Simulation summary

Calculations on V4Mo3Cr2 (C2/m) with DFT (r2SCAN) yield a V 3d partial density of states at the Fermi level per eV per V atom of 0.76, a Mo 4d partial density of states at the Fermi level per eV per Mo atom of 0.33 and a Cr 3d partial density of states at the Fermi level per eV per Cr atom of 0.52.